Cu₂GeTe₃ (Imm2) by PET-MAD-S 1.6 (machine-learned potential) -> cell volume V (12 atoms) 322.5 Å³
Cu₃MgBr₅ (Cm) by r²SCAN+rVV10 -> cell volume V (18 atoms) 445.5 Å³, volume per atom 24.75 Å³
FePS3 (C2/m) by rVV10 -> cell volume V (20 atoms) 392.8 Å³
GeSi₂ (I4̄m2) by PBEsol -> cell volume V 250.1 Å³, number of atoms in the cell 12, volume per atom 20.84 Å³
Ni₃Ga (I4/mmm) by r²SCAN+rVV10 -> cell volume V (Z = 2) 87.56 Å³, volume per atom 10.94 Å³
SrRuTeO₆ (P3̄1c) by r2SCAN -> cell volume V (Z = 2) 255.3 Å³
Ga2TeSe2 (Cc) by r²SCAN+rVV10 -> cell volume V 529.6 Å³, number of formula units Z 4
BaPtO₃ (P6₃/mmc) by r2SCAN -> cell volume V 153.1 Å³, number of formula units Z 2